Simulation summary

[hybrid DFT (HSE06)] tetragonal LaOBr in P4/nmm (remark: doubtful: it relaxed to a cell whose proportions differ from the given one's by over 8%): volume of the conventional unit cell (Z = 2) = 140.6 Å³
[DFT (PBEsol)] tetragonal Fe2CoPt in I4/mmm: unit cell volume = 97.02 Å³, number of atoms in the cell = 8, volume per atom = 12.13 Å³
[r²SCAN+U] Ag2Ni2PtO6 in C2/m: cell volume (22 atoms) = 261.6 Å³
[r²SCAN+D4] orthorhombic Ca2Al3 in Fdd2: volume of the conventional unit cell (Z = 8) = 969.5 Å³, volume per atom = 24.24 Å³
[DFT (LDA)] B2 KH: unit cell volume (Z = 1) = 34.01 Å³
[DFT (PBEsol)] trigonal InB5P3Sb3 in P3m1: unit cell volume (12 atoms) = 199.3 Å³
[r²SCAN+rVV10] trigonal LaMgSnI in P-3m1: unit cell volume (8 atoms) = 277.7 Å³
[MACE-MPA-0 (machine-learned potential)] HfO2 in Pca21: volume of the conventional unit cell (Z = 4) = 134.9 Å³